First-principles data

Al$_2$CS (P$\bar{4}$m2), pressure: 1.5 GPa
functional: M11
calculated smallest direct gap: 7.183 eV

Cs2TeI4 (I4/mmm), (101) surface, 12.9 Å film
functional: TASK
calculated smallest direct gap: 2.482 eV

Zn6TiO8 (Fm-3m)
functional: HISS
calculated smallest direct gap: 4.339 eV

Zn$_3$PbHg$_2$S$_6$ (P1), lattice fixed to that of Zn$_3$CdHg$_2$S$_6$
functional: r2SCAN+SOC
calculated smallest direct gap: 1.624 eV

GaIn$_3$N$_4$ (C2/m)
functional: r2SCAN+D4
calculated smallest direct gap: 0.754 eV

CaC2-type BaO$_2$, -4.5% (110) biaxial strain, out-of-plane dimension fixed
functional: HSE06
calculated smallest direct gap: 3.722 eV
energy relative to the unstrained cell: 46.18 meV/atom
mean in-plane stress, positive in tension: -11.05 GPa

C$_{10}$H$_8$BrP$_3$O$_2$ (P2$_1$/m)
functional: LDA
calculated smallest direct gap: 2.365 eV

NbOClBr$_2$ (C2), -0.8% [100] uniaxial strain
functional: TASK
calculated smallest direct gap: 2.728 eV

InPO$_4$ (Cmmm), under +3.6% shear between [010] and [100]
functional: SCAN
calculated smallest direct gap: 1.868 eV

LiScNiSi (F$\bar{4}$3m), +1.2% isotropic strain within the (001) plane
functional: HSE06
calculated smallest direct gap: 1.313 eV
energy relative to the unstrained cell: 2.541 meV/atom
mean in-plane stress, positive in tension: 2.552 GPa

Mo$_5$S$_7$SeTe$_2$ (Cm)
functional: HISS
calculated smallest direct gap: 2.015 eV
hole mass (harmonic mean over directions): 0.834 m_e

Sn$_3$S$_3$Se$_2$Te (R3)
functional: rVV10
calculated smallest direct gap: 0.474 eV

PbTiO3 (Imma), on the lattice of PbHfO3
functional: r2SCAN
calculated smallest direct gap: 1.999 eV

Cd$_3$ZnSe$_3$Te (Pm)
functional: LC-ωPBE
calculated smallest direct gap: 6.200 eV

NaCaLaBr$_6$ (P3), lattice fixed to that of NaSrLaBr$_6$
functional: evGW@r2SCAN
calculated smallest direct gap: 7.056 eV

MgPbSe$_2$ (R3m), (11$\bar{2}$0)-oriented surface, d$_{slab}$ = 8.0 Å
functional: sX-LDA
calculated smallest direct gap: 2.313 eV

BClBrI (P21/m), +1% biaxial strain in the (010) plane, other dimensions held
functional: r2SCAN
calculated smallest direct gap: 4.005 eV

Ba$_3$Zr$_2$PbO$_9$ (P$\bar{3}$m1), -1.5% isotropic strain within the (0001) plane
functional: B1WC
calculated smallest direct gap: 4.757 eV

C3BrN (P21/m), at 1 GPa
functional: SCAN+rVV10
calculated smallest direct gap: 3.607 eV

zinc-blende CdO
functional: HSE06
calculated smallest direct gap: 0.993 eV
lab value: CdO (rock salt, Fm-3m): smallest direct gap 2.3 eV

C$_4$Cl$_6$Ge$_2$O$_4$Ru (P2$_1$/c)
functional: LDA
calculated smallest direct gap: 3.146 eV

Ag3TaTe4 (P-43m)
functional: HSE06
calculated smallest direct gap: 2.335 eV

Rb$_2$MgZnF$_6$ (Fm$\bar{3}$m), lattice fixed to that of Rb$_2$MgCdF$_6$
functional: r2SCAN
calculated smallest direct gap: 6.048 eV

HgZn$_3$S$_2$Se$_2$ (Pm), +1% [100] uniaxial strain
functional: GLLB-SC
calculated smallest direct gap: 1.619 eV